r²SCAN with HSE06 band edges gives substitutional Sn on the In site in calcite-type indium orthoborate (under the most favorable growth conditions for the defect) (remark: further charges may be stable) a formation energy at the VBM for charge state +1 of -3.07 eV and a formation energy at the VBM for charge state -1 of 5.45 eV.
r²SCAN+rVV10 gives C8H14N6S2Zn (space group No. 2) a Zn 3d PDOS per atom integrated over occupied states of 10, an occupied Zn 3d band centre relative to the VBM of -5.97 eV, a C 2p PDOS per atom integrated over occupied states of 2.6, an occupied C 2p band centre relative to the VBM of -5.90 eV, a N 2p PDOS per atom integrated over occupied states of 3.3 and an occupied N 2p band centre relative to the VBM of -5.06 eV.
r2SCAN gives Ti5MoPt2 intermetallic (space group No. 139) a ρλ product along the least favorable axis of 22.3 ×10⁻¹⁶ Ω m².
HSE06 predicts that Na2Mg5(PO4)4 (space group P-1) has a calculated direct band gap of 7.03 eV and a calculated E_gap with SO coupling of 7.02 eV.
r2SCAN predicts that LaPtSi2 (space group Cmcm) has a spectral reflectance R(λ) at 450 nm of 44 %, a spectral reflectance R(λ) at 550 nm of 48 %, a spectral reflectance R(λ) at 633 nm of 49 % and a spectral reflectance R(λ) at 650 nm of 49 %.
r2SCAN predicts that La5Pt2Sn intermetallic (space group No. 140) has a ρλ product along the least favorable axis of 35.6 ×10⁻¹⁶ Ω m² and a spin polarization of the current of 7 %.
HSE06 gives the sodium indium molybdenum selenide Na2In2Mo9Se11 (space group No. 15) an average volume per atom of 22.7 Å^3/atom.
r²SCAN+rVV10 predicts that Ni(SCN)2 (space group C2/m) (at 300 K) has a median velocity of phonons carrying heat along the best-conducting direction of 5.0 km s⁻¹.
r2SCAN gives LiNd6O4(BO3)3F2 (space group No. 15) an effective mass of electrons of 1.70 m_e.
r2SCAN predicts that the (20-1) face of HfTi2Nb4Mo intermetallic (space group No. 12) has a surface energy σ of 2.28 J/m².
r²SCAN+rVV10 predicts that TlNbOCl4 (space group No. 5) has a formation enthalpy of -1.80 eV/atom.
r2SCAN predicts that the (101) surface of ScCu2 (space group I4/mmm) (ending in half a plane of Cu over Cu) has a vacuum work function of 4.17 eV.
LDA predicts that WAu4 intermetallic (space group No. 87) has an electronic density of states near the Fermi level (within about 0.2 eV) of 0.984 states/eV per atom.
r²SCAN+D4 gives CdI2-type silicon(IV) sulfide (space group No. 164) a modulus of rigidity (G) of 32 GPa and an elastic modulus of 78 GPa.
r2SCAN predicts that Ca2Ir2ZnIn3 (space group Cm) has a bare conduction-electron plasma energy Ep of 4.30 eV, a smallest eigenvalue of the unscreened plasma frequency tensor of 2.32 eV, a ħω of the lowest plasmon of 12.62 eV, a −ε1/ε2 at 633 nm of 0.23, a solar absorptance of an opaque sample of 41 % and a T_vis of a 10 nm film of 32 %.
HSE06 gives the cesium calcium thulium chloride CsCaTmCl6 (space group No. 149) (remark: 4f levels left out) a calculated bandgap energy of 7.17 eV.
r2SCAN gives TiNi7Sb2As2 (space group No. 139) a closest Ni–As contact distance of 2.30 angstrom, a minimum Ni–Ni interatomic distance of 2.53 angstrom, a closest Ti–Ni contact distance of 2.53 angstrom and a closest Ni–Sb contact distance of 2.58 angstrom.
r²SCAN+rVV10 gives Bi2CuI7 (space group P1) a modulus of rigidity (G) of 10 GPa and an elastic modulus of 26 GPa.
r2SCAN predicts that PdCuAg2 (space group F-43m) has an average QTAIM charge of Pd of -0.27 e, an average QTAIM charge of Cu of 0.19 e and an average QTAIM charge of Ag of 0.04 e.
r²SCAN+U gives CaNiP2O7 (space group No. 2) a modulus of rigidity (G) of 39.6 GPa, an elastic modulus of 104 GPa, a Poisson ratio of 0.31, a crystal density of 3.65 g/cc, an incompressibility K of 89.3 GPa and a universal anisotropy factor AU of 2.1.
r2SCAN predicts that the gold indium silicide Au5InSi (space group No. 123) has a formation enthalpy of -0.07 eV/atom.
r²SCAN+rVV10 predicts that a-Si0.38Ba0.28Pb0.22Te0.12O1.5 (remark: a learned potential made the glass) has a mass per unit volume of 5.157 g/cc, a Young's modulus E of 40.410 GPa, an average number of nearest neighbors per cation of 5.110, an average bond length of 2.292 angstrom and an energy of formation from the elements of -2.539 eV/atom.
r²SCAN+U gives CuMnO2 (space group C2/m) (at 600 K) a lattice thermal conductivity along the a axis of 4.5 W/m·K, a κph ∥ b of 11 W/m·K and a lattice thermal conductivity along the c axis of 13 W/m·K.
PBEsol+D3(BJ) predicts that cinnabar (HgS) (space group P3221) (at 0.5 GPa) has an orientationally averaged effective hole mass (harmonic average) of 1.184 m_e.
r2SCAN gives pyrite-type SnN2 (for T = 600 K) a heat-carrier mean free path (median) of 90 nm, a median group speed of heat-conducting phonon modes of 4.3 km s⁻¹ and a median lifetime of heat-carrying phonons of 19 ps.
r²SCAN+rVV10 with HSE06 band edges gives a Te monovacancy in zinc telluride (ZnTe) (space group No. 186) (Wyckoff position 2b at (1/3, 2/3, 0.84), growth conditions that minimize the defect formation energy) (remark: further charges may be stable) a formation energy at the VBM for charge state +2 of 0.77 eV, a formation energy at the VBM for charge state +1 of 2.04 eV, a formation energy at the VBM for charge state 0 of 2.38 eV, a formation energy at the VBM for charge state -1 of 4.01 eV and a formation energy at the VBM for charge state -2 of 5.33 eV.
r2SCAN gives the rubidium fluoride RbF2 (space group No. 139) a Vzz(Rb) of 0.75 ×10²¹ V/m², a quadrupole asymmetry parameter for rubidium of 0.00, a Rb quadrupolar coupling magnitude of 2.41 MHz, a highest Rb NQR frequency of 1.21 MHz, a Vzz(F) of 25.4 ×10²¹ V/m² and a quadrupole asymmetry parameter for fluorine of 0.00.
r²SCAN+rVV10 predicts that a-Hf0.61Si0.39O2 (remark: a learned potential made the glass) has a volumetric mass density of 6.66 g/cc.
r²SCAN with HSE06 band edges predicts that MgAu on a 3C-SiC(001) substrate (remark: this method failed its lab check) has a φBn of 0.40 eV and a φBp of 1.82 eV.
r²SCAN+rVV10 predicts that phenakite-type lithium tetrafluoroberyllate has a total magnetic moment per atom of 0.00 Bohr magnetons per atom.
HSEsol gives the lithium strontium phosphide Li2SrP2 (space group No. 139) an average volume per atom of 17.9 Å^3/atom.
HSE06 predicts that the (101) face of potassium copper aluminum fluoride KCuAlF6 (space group No. 62) (terminated by F over Cu and K, from the bulk band edges) has a surface IP of 8.30 eV.